Calculated properties

r2SCAN+U gives BaSrMnWO6 in F-43m an O 2p orbital occupancy per atom of 5.1 and a normalized first moment of the occupied O 2p projected density of states about the VBM of -3.47 eV.
r²SCAN gives La3Ru2Ga2 in P21/m a La 5d orbital occupancy per atom of 2.1, a lanthanum 5d band centre (filled states only, Fermi level at zero) of -2.02 eV, a La 4f orbital occupancy per atom of 0.2, a lanthanum 4f band centre (filled states only, Fermi level at zero) of -1.44 eV, a Ru 4d orbital occupancy per atom of 7.4 and a ruthenium 4d band centre (filled states only, Fermi level at zero) of -1.89 eV.
r2SCAN+rVV10 predicts that CsLuCdTe3 in Cmcm has a Cs 5p orbital occupancy per atom of 6.0, a normalized first moment of the occupied Cs 5p projected density of states about the VBM of -8.66 eV, a Lu 5d orbital occupancy per atom of 1.9, a Lu 4f orbital occupancy per atom of 14, a normalized first moment of the occupied Lu 4f projected density of states about the VBM of -5.20 eV and a Cd 4d orbital occupancy per atom of 10.
r²SCAN predicts that Ga2MnTi8 in No. 71 has a Ga 4p orbital occupancy per atom of 2.8 and a gallium 4p band centre (filled states only, Fermi level at zero) of -2.47 eV.
r²SCAN gives K2NF7 in No. 2 a K 3p orbital occupancy per atom of 6.0, a normalized first moment of the occupied K 3p projected density of states about the VBM of -9.28 eV, a N 2p orbital occupancy per atom of 2.2, a normalized first moment of the occupied N 2p projected density of states about the VBM of -5.81 eV, a F 2p orbital occupancy per atom of 5.2 and a normalized first moment of the occupied F 2p projected density of states about the VBM of -1.87 eV.
r²SCAN gives Ga2Mg2Y in No. 139 an Y 4d orbital occupancy per atom of 2.1, an yttrium 4d band centre (filled states only, Fermi level at zero) of -1.98 eV, a Ga 4s orbital occupancy per atom of 1.3, a gallium 4s band centre (filled states only, Fermi level at zero) of -6.74 eV, a Ga 4p orbital occupancy per atom of 3.1 and a gallium 4p band centre (filled states only, Fermi level at zero) of -2.35 eV.
r²SCAN gives Cu8SrAs4 in No. 87 a Cu 3d orbital occupancy per atom of 9.7, a copper 3d band centre (filled states only, Fermi level at zero) of -3.13 eV, an As 4s orbital occupancy per atom of 1.7, an arsenic 4s band centre (filled states only, Fermi level at zero) of -11.51 eV, an As 4p orbital occupancy per atom of 4.3 and an arsenic 4p band centre (filled states only, Fermi level at zero) of -3.75 eV.
r²SCAN predicts that La2Ga2Al in C2/m has a Ga 4p orbital occupancy per atom of 2.2, a gallium 4p band centre (filled states only, Fermi level at zero) of -1.92 eV, an Al 3p orbital occupancy per atom of 2.0 and an aluminum 3p band centre (filled states only, Fermi level at zero) of -2.86 eV.
r2SCAN+rVV10 gives C14H14O3 in No. 2 a C 2p orbital occupancy per atom of 2.7, a normalized first moment of the occupied C 2p projected density of states about the VBM of -5.00 eV, a H 1s orbital occupancy per atom of 0.7, a normalized first moment of the occupied H 1s projected density of states about the VBM of -5.27 eV, an O 2p orbital occupancy per atom of 4.5 and a normalized first moment of the occupied O 2p projected density of states about the VBM of -3.94 eV.
r²SCAN gives Cs2Pa3OsO12 in R-3m an Os 5d orbital occupancy per atom of 4.7, an osmium 5d band centre (filled states only, Fermi level at zero) of -6.43 eV, an O 2p orbital occupancy per atom of 4.7 and an oxygen 2p band centre (filled states only, Fermi level at zero) of -3.23 eV.
r2SCAN+U gives CuMgS2O8 in No. 14 a Cu 3d orbital occupancy per atom of 9.2, a normalized first moment of the occupied Cu 3d projected density of states about the VBM of -3.24 eV, a S 3p orbital occupancy per atom of 1.2, a normalized first moment of the occupied S 3p projected density of states about the VBM of -6.30 eV, an O 2p orbital occupancy per atom of 5.0 and a normalized first moment of the occupied O 2p projected density of states about the VBM of -3.06 eV.
r²SCAN gives NiSbTe in P21/c a Ni 3d orbital occupancy per atom of 8.9, a nickel 3d band centre (filled states only, Fermi level at zero) of -2.44 eV, a Sb 5s orbital occupancy per atom of 1.8, an antimony 5s band centre (filled states only, Fermi level at zero) of -9.51 eV, a Sb 5p orbital occupancy per atom of 3.2 and an antimony 5p band centre (filled states only, Fermi level at zero) of -3.63 eV.
r2SCAN+rVV10 gives SrTe3 in No. 123 a Te 5s orbital occupancy per atom of 1.9, a tellurium 5s band centre (filled states only, Fermi level at zero) of -11.19 eV, a Te 5p orbital occupancy per atom of 4.5 and a tellurium 5p band centre (filled states only, Fermi level at zero) of -2.78 eV.
r²SCAN gives ordered In0.75Al0.25N in No. 8 a N 2p orbital occupancy per atom of 4.3 and a normalized first moment of the occupied N 2p projected density of states about the VBM of -2.41 eV.
r²SCAN gives AuPd12Mn3 in No. 123 a Mn 3d orbital occupancy per atom of 5.4, a manganese 3d band centre (filled states only, Fermi level at zero) of -2.88 eV, a Pd 4d orbital occupancy per atom of 9.4, a palladium 4d band centre (filled states only, Fermi level at zero) of -2.59 eV, an Au 5d orbital occupancy per atom of 9.7 and a gold 5d band centre (filled states only, Fermi level at zero) of -4.12 eV.
r2SCAN+rVV10 gives Na2ZrTeSe2 in C2/m a Zr 4d orbital occupancy per atom of 2.6, a Te 5s orbital occupancy per atom of 1.8, a normalized first moment of the occupied Te 5s projected density of states about the VBM of -10.28 eV, a Te 5p orbital occupancy per atom of 4.9, a normalized first moment of the occupied Te 5p projected density of states about the VBM of -1.70 eV and a Se 4p orbital occupancy per atom of 4.8.
r²SCAN predicts that argyrodite Cu8SiS6 has a Cu 3d orbital occupancy per atom of 9.8, a normalized first moment of the occupied Cu 3d projected density of states about the VBM of -2.27 eV, a Si 3p orbital occupancy per atom of 2.2, a S 3p orbital occupancy per atom of 4.9 and a normalized first moment of the occupied S 3p projected density of states about the VBM of -4.72 eV.
r²SCAN gives AlYGe in No. 139 an Y 4d orbital occupancy per atom of 2.3, an yttrium 4d band centre (filled states only, Fermi level at zero) of -2.57 eV, an Al 3p orbital occupancy per atom of 2.0, an aluminum 3p band centre (filled states only, Fermi level at zero) of -4.42 eV, a Ge 4s orbital occupancy per atom of 1.3 and a germanium 4s band centre (filled states only, Fermi level at zero) of -8.86 eV.
r²SCAN predicts that Al3Ga2Zn in No. 2 has a Zn 3d orbital occupancy per atom of 9.9, a zinc 3d band centre (filled states only, Fermi level at zero) of -7.93 eV, a Ga 4s orbital occupancy per atom of 1.2, a gallium 4s band centre (filled states only, Fermi level at zero) of -5.76 eV, a Ga 4p orbital occupancy per atom of 2.2 and a gallium 4p band centre (filled states only, Fermi level at zero) of -4.52 eV.
r²SCAN predicts that InAu2La5 in No. 140 has a La 5d orbital occupancy per atom of 2.2, a lanthanum 5d band centre (filled states only, Fermi level at zero) of -1.55 eV, a La 4f orbital occupancy per atom of 0.1, a lanthanum 4f band centre (filled states only, Fermi level at zero) of -1.31 eV, an Au 5d orbital occupancy per atom of 9.5 and a gold 5d band centre (filled states only, Fermi level at zero) of -5.00 eV.
r2SCAN+U gives NpIn3Br7 in No. 8 an In 5s orbital occupancy per atom of 1.9, a normalized first moment of the occupied In 5s projected density of states about the VBM of -2.45 eV, an In 5p orbital occupancy per atom of 0.8, a Np 6d orbital occupancy per atom of 2.1, a Np 5f orbital occupancy per atom of 3.8 and a normalized first moment of the occupied Np 5f projected density of states about the VBM of -2.08 eV.
r²SCAN predicts that Ga8Pd2Rh in No. 12 has a Rh 4d orbital occupancy per atom of 8.4, a rhodium 4d band centre (filled states only, Fermi level at zero) of -3.12 eV, a Pd 4d orbital occupancy per atom of 9.2, a palladium 4d band centre (filled states only, Fermi level at zero) of -3.80 eV, a Ga 4s orbital occupancy per atom of 1.1 and a gallium 4s band centre (filled states only, Fermi level at zero) of -6.55 eV.
r²SCAN gives Y4CSe3 in I4/mmm an Y 4d orbital occupancy per atom of 2.0, a C 2p orbital occupancy per atom of 3.4, a carbon 2p band centre (filled states only, Fermi level at zero) of -2.22 eV, a Se 4p orbital occupancy per atom of 4.6 and a selenium 4p band centre (filled states only, Fermi level at zero) of -5.07 eV.
r²SCAN predicts that MgB2C2 in No. 58 has a B 2p orbital occupancy per atom of 2.3, a C 2p orbital occupancy per atom of 3.6 and a normalized first moment of the occupied C 2p projected density of states about the VBM of -4.08 eV.